Simulation summary

Crystal; Symmetry; Theory; Result
LaPtGe₂Sn; I4mm; PBEsol; conventional cell volume (Z = 2) 216.7 Å³
GaHf₂O₄; Pmn2₁; r²SCAN; "conventional cell volume 945.0 Å³; number of atoms in the cell 70"